Simulation summary

At the r²SCAN level, Sr2MgAu3Sn4 in P-4m2 shows an orbital-resolved DOS at E_F for Sr 4d (eV⁻¹ per Sr atom) of 0.26, an orbital-resolved DOS at E_F for Au 5d (eV⁻¹ per Au atom) of 0.10, an orbital-resolved DOS at E_F for Sn 5s (eV⁻¹ per Sn atom) of 0.052 and an orbital-resolved DOS at E_F for Sn 5p (eV⁻¹ per Sn atom) of 0.53.